DFT results

Crystal, Symmetry, Functional, Remark, Result
a-SbTe (atomic ratio Sb:Te = 17:83), -, a learned potential, -, density (d) 6.062 g/cm³; number density 28.837 atoms/nm³; ⟨CN⟩ 3.016
BaLaRuGeO, P4/nmm, r2SCAN, -, crystal density 6.94 g/cm³; energy relative to the most stable decomposition products 117 meV per atom; E_coh per atom 5.30 eV/atom; DOS at the Fermi level 0.63 per eV per atom
orthorhombic CaSc2Ni, "Pmc2_1, orthorhombic", r2SCAN, -, crystal density 3.14 g/cm³; energy relative to the most stable decomposition products 70 meV per atom; E_coh per atom 3.88 eV/atom; DOS at the Fermi level 0.81 per eV per atom
"a-Si–B–O (30.5 at.% Si, 3.4 at.% B and 66.1 at.% O)", -, r2SCAN+rVV10, a learned potential made the glass, mass per unit volume 2.159 g/cm³; Young's modulus of elasticity 58.911 GPa; ⟨CN_cation⟩ 3.906; average bond length d_avg 1.602 Å; energy of formation -2.921 eV/atom